According to DFT (r2SCAN), Na2EuGe6O14 (C2) has a convex hull distance ΔE_hull of 9 meV/atom, a cohesive energy of 4.94 eV per atom, a DOS at EF of 0.19 per eV per atom, a band value of the electronic specific heat coefficient of 10.1 mJ/(mol K²) and a ρ of 4.95 g/cm^3.
At the DFT (r2SCAN) level, Zr4Pt (I4/m) shows a convex hull distance ΔE_hull of 65 meV/atom, a cohesive energy of 6.13 eV per atom, a DOS at EF of 0.86 per eV per atom, a band value of the electronic specific heat coefficient of 10.15 mJ/(mol K²), a ρ of 8.83 g/cm^3 and an E_form (SOC) of -0.434 eV per atom.
According to DFT (r2SCAN), Sc4SnSbO (Cmcm) has a convex hull distance ΔE_hull of 81 meV/atom, a cohesive energy of 5.03 eV per atom, a DOS at EF of 0.61 per eV per atom, a band value of the electronic specific heat coefficient of 10.08 mJ/(mol K²), a ρ of 5.14 g/cm^3 and an E_form (SOC) of -1.495 eV per atom.
According to DFT (r2SCAN), Cu3Ge (P63/mmc) has a convex hull distance ΔE_hull of 19 meV/atom, a cohesive energy of 3.87 eV per atom, a DOS at EF of 0.25 per eV per atom, a band value of the electronic specific heat coefficient of 2.40 mJ/(mol K²) and a ρ of 8.83 g/cm^3.
At the DFT (r2SCAN) level, ZrIrCuIn (F-43m) shows a convex hull distance ΔE_hull of 54 meV/atom, a cohesive energy of 5.27 eV per atom, a DOS at EF of 0.65 per eV per atom, a band value of the electronic specific heat coefficient of 6.12 mJ/(mol K²), a ρ of 11.32 g/cm^3 and an E_form (SOC) of -0.487 eV per atom.
According to DFT (r2SCAN), ScAg2Sn (Pmmn) has a convex hull distance ΔE_hull of 84 meV/atom, a cohesive energy of 3.55 eV per atom, a DOS at EF of 0.39 per eV per atom, a band value of the electronic specific heat coefficient of 3.64 mJ/(mol K²), a ρ of 7.82 g/cm^3 and an E_form (SOC) of -0.291 eV per atom.
At the r²SCAN+rVV10 level, ordered Cs0.4Li0.6I (C2/m) shows a vibrational entropy at 50 K of 26.4 J/(mol K), a vibrational entropy at 100 K of 50.6 J/(mol K), a vibrational entropy at 200 K of 80.2 J/(mol K), a vibrational entropy at 298 K of 99.0 J/(mol K), a vibrational entropy at 600 K of 133.2 J/(mol K) and a vibrational entropy at 1000 K of 158.6 J/(mol K).
According to r²SCAN+rVV10, C4H4BrN2NaO3 (C2/c) has a vibrational entropy at 50 K of 28 J/(mol K), a vibrational entropy at 100 K of 78 J/(mol K), a vibrational entropy at 200 K of 159 J/(mol K), a vibrational entropy at 298 K of 222 J/(mol K), a vibrational entropy at 600 K of 375 J/(mol K) and a vibrational entropy at 1000 K of 522 J/(mol K).
At the PBEsol+DMFT level, LaCuO3 (R-3c) (+2% uniaxial strain along [11-20]) shows an electronic specific heat coefficient of 3.600 mJ/(mol K²).
At the DFT (r2SCAN) level, Ca4Au2N (I4/mmm) shows a convex hull distance ΔE_hull of 45 meV/atom, a cohesive energy of 3.68 eV per atom, a DOS at EF of 0.32 per eV per atom, a band value of the electronic specific heat coefficient of 5.25 mJ/(mol K²), a ρ of 5.58 g/cm^3 and an E_form (SOC) of -0.829 eV per atom.
At the DFT (r2SCAN) level, K2NiF4-type Sr2TiO4 shows a CV,m at 50 K of 25.2 J/(mol K), a CV,m at 100 K of 68.6 J/(mol K), a CV,m at 200 K of 119.7 J/(mol K), a CV,m at 298 K of 143.5 J/(mol K), a CV,m at 600 K of 165.2 J/(mol K) and a CV,m at 1000 K of 170.8 J/(mol K). When Sr2TiO4 (I4/mmm) is measured, the heat capacity is 34.34 cal/(mol K) (298 K).
At the PBEsol+DMFT level, WVS3Se (P3m1) shows an electronic specific heat coefficient of 12.426 mJ/(mol K²).
At the DFT (r2SCAN) level, Sc2Zn2Al (P4/mbm) shows a convex hull distance ΔE_hull of 35 meV/atom, a cohesive energy of 3.34 eV per atom, a DOS at EF of 0.62 per eV per atom, a band value of the electronic specific heat coefficient of 7.30 mJ/(mol K²) and a ρ of 4.47 g/cm^3.
At the DFT (r2SCAN) level, La2CuZn4Ga3 (P-4m2) shows a convex hull distance ΔE_hull of 32 meV/atom, a cohesive energy of 3.11 eV per atom, a DOS at EF of 0.39 per eV per atom, a band value of the electronic specific heat coefficient of 9.2 mJ/(mol K²) and a ρ of 7.04 g/cm^3.
At the r²SCAN, harmonic, at constant volume level, Ca3BN3 (P4/mmm) shows a CV(298 K) from r2SCAN harmonic phonons of 132.3 J/(mol K).
According to PBEsol+DMFT, Hf2V3Cu (R-3m) has an electronic specific heat coefficient of 20.646 mJ/(mol K²).
At the DFT (r2SCAN) level, ordered Hf0.75Ti0.25P (P3m1) shows a convex hull distance ΔE_hull of 5 meV/atom, a cohesive energy of 6.07 eV per atom, a DOS at EF of 0.30 per eV per atom, a band value of the electronic specific heat coefficient of 1.44 mJ/(mol K²), a ρ of 8.45 g/cm^3 and an E_form (SOC) of -1.400 eV per atom.
According to DFT (r2SCAN), La3Ga5O12 (Ia-3d) has a CV,m at 50 K of 54 J/(mol K), a CV,m at 100 K of 158 J/(mol K), a CV,m at 200 K of 314 J/(mol K), a CV,m at 298 K of 392 J/(mol K), a CV,m at 600 K of 466 J/(mol K) and a CV,m at 1000 K of 486 J/(mol K).
At the r²SCAN, harmonic level, YNb2N4 (Cmcm) shows a r2SCAN first phonon gap ω_top/ω_bottom (no gap = 1) of 1.02, a zero-point vibrational energy (ZPVE) from the r2SCAN meta-GGA of 66.7 meV/atom and a harmonic vibrational entropy at 298 K from r2SCAN of 135.8 J/(mol K).
According to DFT (r2SCAN), Ag5Au4Ga (P-1) has a convex hull distance ΔE_hull of 32 meV/atom, a cohesive energy of 3.16 eV per atom, a DOS at EF of 0.26 per eV per atom, a band value of the electronic specific heat coefficient of 6.2 mJ/(mol K²), a ρ of 13.46 g/cm^3 and an E_form (SOC) of -0.066 eV per atom.
According to r²SCAN+U, BaTi3(BO3)4 (C2) has a CV,m at 50 K of 38 J/(mol K), a CV,m at 100 K of 120 J/(mol K), a CV,m at 200 K of 244 J/(mol K), a CV,m at 298 K of 318 J/(mol K), a CV,m at 600 K of 424 J/(mol K) and a CV,m at 1000 K of 468 J/(mol K).
At the PBEsol+DMFT level, BaZrPd2Sb2 (P-3m1) shows an electronic specific heat coefficient of 5.022 mJ/(mol K²).
According to PBEsol+DMFT, the (110) surface of ZrNbMn2 (P4/mmm) (6.5 Å slab) has an electronic specific heat coefficient of 47.36 mJ/(mol K²).
According to PBEsol+DMFT, V2Se3 (R-3c) (remark: not the ground state) has an electronic specific heat coefficient of 27.025 mJ/(mol K²).